First-principles data

[r²SCAN] Ru₂InO₆ [P3̄m1]: compression modulus = 141 GPa